Calculated properties

Compound; Symmetry; Method; Reflectance (450 nm) [%]; Reflectance (550 nm) [%]; Reflectance (633 nm) [%]; Reflectance (650 nm) [%]
CaPt₂Sr₂; Immm; DFT (r2SCAN); 36; 41; 49; 49
TaNbFe2; Fm-3m; DFT (r2SCAN); 54; 53; 54; 55
Pd3Pt3In2; Pmmm; DFT (r2SCAN); 60; 65; 66; 67
La3Zn8Ga3; C2/m; DFT (r2SCAN); 61; 63; 64; 64
Sc3Zr3FeSb2; P-62m; DFT (r2SCAN); 44; 49; 51; 51
Ga₈In₃Sr₃; Immm; DFT (r2SCAN); 65; 63; 63; 63
TiRh3Zn2; Cmmm; DFT (r2SCAN); 52; 49; 51; 51
Fe3Rh4Si; I4/mmm; DFT (r2SCAN); 55; 53; 54; 53
AlCaLaZn; F4̄3m; DFT (r2SCAN); 69; 65; 58; 57
Hg2TeSe; P-4m2; r2SCAN+rVV10; 32; 34; 36; 36
MgPt7Si2; I4/mmm; DFT (r2SCAN); 57; 61; 59; 60
Ag₄Zn₂Zr₃; Cccm; DFT (r2SCAN); 64; 67; 67; 67
La2Rh3PtSn4; P-4m2; DFT (r2SCAN); 40; 48; 46; 46
YAg2Al3; P6/mmm; DFT (r2SCAN); 57; 62; 60; 59
Ag₂AsSSe₂; Cmc2₁; r2SCAN+rVV10; 34; 24; 20; 19
IrMg₆Zn₅; P2/m; DFT (r2SCAN); 74; 76; 78; 78
EuPPd; P6₃/mmc; DFT (r2SCAN); 42; 44; 46; 47
Ca₃Si₃Zn₂; Cmcm; DFT (r2SCAN); 48; 47; 45; 44
Ba2Mg6PdZn; Fm-3m; DFT (r2SCAN); 57; 53; 53; 53
BaSe₄Zr₂; Cmcm; r2SCAN+rVV10; 30; 29; 31; 32
Se₄TiZr; P2/m; r2SCAN+rVV10; 26; 39; 47; 47
HfRh₂; Pnma; DFT (r2SCAN); 47; 52; 55; 54
Al₃ScZr₁₂; P4/mmm; DFT (r2SCAN); 55; 58; 59; 59
CaPd5Ga2; Immm; DFT (r2SCAN); 59; 59; 59; 59